Task: estimate the r2SCAN+U+rVV10 result for BiMnF6 (P4_2/m, No. 84).
Answer: total magnetic moment 0.00 μB per formula unit

Q: What does HSE give for LiSr2AgTe2F2 (P-4m2)?
A: The net moment is 0.00 μB per formula unit.

Task: estimate the r2SCAN+D4 result for PBrCl4 (R3m, No. 160).
Answer: total magnetic moment 0.00 μB per formula unit

Task: estimate the r²SCAN result for MgTiIrAl (F-43m, No. 216).
Answer: magnetic moment 0.00 μB per formula unit

Task: estimate the r2SCAN+rVV10 result for ReSTe (P-6m2).
Answer: magnetic moment 0.48 μB per formula unit

Task: estimate the GGA-PBE result for MgMnOS (Cm, No. 8).
Answer: magnetic moment 0.00 μB per formula unit

Task: estimate the HSE03 result for C14H20CuF12N2O2 (P2/c, No. 13) (remark: another spin order may be lower).
Answer: net magnetic moment per formula unit 1.00 μB

Task: estimate the HSE result for Ge2Si17 (R3).
Answer: net magnetic moment 0.00 μB/formula unit

Q: What does r²SCAN give for Mn2Al3Si (P4mm) (remark: the magnetic order is undecided)?
A: The total magnetic moment is 0.00 μB/formula unit.

Q: What does GGA-PBE give for Sb2O3 (R-3m, No. 166)?
A: The magnetic moment is 0.00 μB per formula unit.

Q: What does GGA-PBE give for Ba2Hf3O8 (Cmmm, No. 65)?
A: The total magnetic moment is 0.00 μB per formula unit.

Q: What does r²SCAN give for NaZnF3 (Pnma, No. 62)?
A: The net magnetic moment is 0.00 μB per formula unit.